Simulation summary

orthorhombic Ba4SeS3 (Cmmm, No. 65), interstitial Se
functional: r2SCAN+rVV10 with HSE06 band edges
double donor level (2+/+) above E_v: 0.63 eV
double donor level (2+/+) below E_c: 2.37 eV
donor level (+/0) above E_v: 0.74 eV
donor level (+/0) below E_c: 2.25 eV

V6IrCo (I4/mmm)
functional: PBEsol+DMFT
maximum dynamically screened moment of a d shell in the paramagnetic state: 0.528 Bohr magnetons
largest instantaneous d-electron local moment: 1.887 Bohr magnetons
QP mass enhancement: 1.429